First-principles data

PET-OMat-S (machine-learned potential) gives 4H-SiC a softest optical mode frequency at q = 0 (negative if unstable) of 190.4 cm-1.

SOGGA11 gives C2Si3 [R3m] a density of states N(E) averaged over approximately E_F ± 0.2 eV of 0.145 states/eV per atom.

Boltzmann equation in PET-MAD, on a structure that the potential relaxed and DFT didn't gives MgZnSnAs2Se [Imm2, No. 44] (temperature: 300) an off-diagonal fraction κ_OD/κ_L at 300 K (phonon Boltzmann transport, MLFF) of 0.39 %, a Γ_4ph/Γ_total of heat-carrying modes (300 K, BTE, ML potential) of 11.4 %, a mean free path above which phonons carry half of the heat at 300 K (Boltzmann transport, machine-learned potential) of 186.6 nm, a κ_lat (a axis, 300 K, MLIP-BTE) of 15.69 W/(m K), a bb component of the lattice thermal conductivity tensor at 300 K (BTE with MLIP force constants) of 19.01 W/(m K) and a c-axis lattice thermal conductivity at 300 K from the Boltzmann transport equation with a machine-learned potential of 9.97 W/(m K).

rMS-RPBEl gives Ti2Sn [P6_3/mmc, No. 194] (-1.5% uniaxial strain along [11-20]) a theoretical band gap of 0.0 eV.

PBEsol predicts that MnCr [P4/nmm, No. 129] (4 + 4 superlattice) has an average volume per atom of 11 Å^3/atom.

r2SCAN gives Th5IrGa3P3 [P3m1] a bulk elastic modulus of 109 GPa.

r2SCAN+U shifted to the HSE06 gap gives PbV6O11 [Cc, No. 9] a 589 nm refractive index for polarization 36° off the c-axis of 2.90, an index of refraction along b at a wavelength of 589 nm of 3.10 and an index of refraction at 36° to the a-axis for a wavelength of 589 nm of 3.12.

BEEF-vdW gives PtCo5Al6 [Cmmm, No. 65] a magnetic moment of 0.2 μ_B/atom.

r2SCAN predicts that Ca4Mg2Ag5 [Ibam, No. 72] has an average volume per atom of 24 Å^3/atom.

HSE06 gives the hydrogen interstitial (H(i)) in NbS3-I [P-1, No. 2] a trap depth E_c − E_t (+/−) of 0.66 eV.

r2SCAN+rVV10 gives NaAgPb2Br6 [R3, No. 146] a ΔE_hull of 36 meV atom⁻¹, a crystal binding energy relative to isolated atoms of 2.98 eV per atom, a density of 5.35 g cm⁻³ and an E_form (SOC) of -0.986 eV per atom.

r2SCAN+SOC gives K2NaInP2 [Ibam, No. 72] an equilibrium electron-hole pair density of the undoped crystal at 900 K of 3.9e+15 cm^-3.

r2SCAN predicts that Pt2HfIn [P6_3/mmc, No. 194] has an average volume per atom of 19 Å^3/atom.

HSE06+BSE gives MnHfF6 [R-3, No. 148] (on the lattice of MnTiF6) a binding energy of the first direct exciton of 1.947 eV, a first bright exciton energy E_X of 4.656 eV and a refractive index at 589 nm including excitonic effects of 1.522.

the study of doping limits (r2SCAN, against HSE06's band edges) predicts that ordered Hg0.5Zn0.5S [I-42d, No. 122] has an n-type Fermi-level pinning position below the conduction band edge of -0.27 eV and a p-type Fermi level limit above E_v of 0.05 eV.

PBEsol gives CrNi6Si [P4/mmm, No. 123] an average volume per atom of 11 Å^3/atom.

HSE06 predicts that Li4Al3Si3O12Cl [P-43n] has a high-frequency dielectric constant ε_∞ of 2.32, an optical index n of 1.52, a birefringence of 0.000, a below-gap reflectance of 0.043 and an optical polarizability of 21.8 Å³ per formula unit.

r2SCAN predicts that Cu13MnSn3S16 [P-43n, No. 218] has a NN Cu–S separation of 2.27 Å, a NN Mn–S separation of 2.29 Å and a NN Sn–S separation of 2.43 Å.

r2SCAN gives Pd2Pt5Ag [Pbam, No. 55] a n(Pd 4d) per atom summed over filled states of 9.2, an occupied Pd 4d band centre relative to E_F of -2.71 eV, a n(Pt 5d) per atom summed over filled states of 9.0, an occupied Pt 5d band centre relative to E_F of -3.06 eV, a n(Ag 4d) per atom summed over filled states of 9.8 and an occupied Ag 4d band centre relative to E_F of -4.32 eV.

PBEsol+D3(BJ) predicts that ordered Ga0.25Al0.75As0.5Sb0.5 [Cm, No. 8] has an average volume per atom of 25 Å^3/atom.

r2SCAN predicts that CoPd2Al8 [C2/m, No. 12] has a bulk resistivity times mean free path along the axis where the product is largest of 21.9 ×10⁻¹⁶ Ω m².

r2SCAN predicts that Sr2Pd4In3 [Cmce] has a V_zz(Sr) of 2.23 ×10²¹ V/m², a Sr-site field-gradient asymmetry parameter of 0.58, a magnitude of C_Q(Sr) of 16.4 MHz and a max. NQR freq. (Sr) of 2.66 MHz.

r2SCAN predicts that Cr2Ni6Pd [C2/m, No. 12] has a theoretical band gap of 0.0 eV.

PBEsol predicts that a neutral vacancy on the carbon sublattice (V(C)) in Cr2ZnC [P6_3/mmc, No. 194] (32-atom cell) has a density of states N(E) averaged over approximately E_F ± 0.4 eV of 0.740 states/eV per atom and an electron spin polarization in an energy window around E_F of 1.09 %.

r2SCAN predicts that ScIr3 [I4/mmm, No. 139] has a density of states at the Fermi energy of 0.63 per eV per atom.

r2SCAN predicts that In4NSbAs2 [Pmm2, No. 25] has a theoretical band gap of 0.0 eV.

r2SCAN predicts that Zr4VRu5 [P4/mmm, No. 123] has a second-order elastic constant C11 of 350 GPa, a second-order elastic constant C12 of 117 GPa, a second-order elastic constant C13 of 122 GPa, a second-order elastic constant C33 of 366 GPa, a second-order elastic constant C44 of 70.9 GPa and a second-order elastic constant C66 of 67.6 GPa.

r2SCAN+SOC gives electrons in TaVO5 [Pnma] a maximum power factor divided by relaxation time at 300 K of 5.0 ×10¹⁰ W/(m K² s), a maximum power factor divided by relaxation time at 600 K of 13 ×10¹⁰ W/(m K² s) and a maximum power factor divided by relaxation time at 900 K of 21 ×10¹⁰ W/(m K² s).

r2SCAN+SOC predicts that electron transport in BiGa2BO6 [C2/c, No. 15] has a maximum power factor divided by relaxation time at 300 K of 10 ×10¹⁰ W/(m K² s), a maximum power factor divided by relaxation time at 600 K of 19 ×10¹⁰ W/(m K² s) and a maximum power factor divided by relaxation time at 900 K of 22 ×10¹⁰ W/(m K² s).

r2SCAN+rVV10 predicts that C6H8CuIN2 [P2_1/c, No. 14] has an elastic shear modulus of 8.0 GPa, a Young's modulus of elasticity of 21.1 GPa, a Poisson's ratio σ of 0.32, a density of 2.54 g cm⁻³, a bulk modulus −V(∂P/∂V) of 16.6 GPa and a universal anisotropy index A^U of 5.7.

HSE06 gives NaYO2 [C2/c, No. 15] a theoretical minimum vertical gap between the valence and conduction bands of 5.99 eV and a theoretical electronic band gap E_g with SOC included of 5.97 eV.

r2SCAN+rVV10 predicts that Rb2Si2S5 [C2/c, No. 15] (at 300 K) has a median free path of the heat carriers of 15 nm, a median v_g (heat carriers) of 1.6 km s⁻¹ and a median phonon scattering time for heat-carrying modes of 8.6 ps.